Simulation summary

r2SCAN+rVV10 run on Li₃OsBr₈ (C222, #21) finished: absolute local spin moment on Os including SOC = 1.50 μB